Computed values

When an antimony atom occupying a selenium lattice site (Sb_{Se}) in Y2CSe in P63/mmc, #194 (substituted fraction x = 1/8) is calculated with rev-vdW-DF2 (remark: doubtful: it includes the strain energy of another functional's geometry), the substitutional energy is 3.01 eV.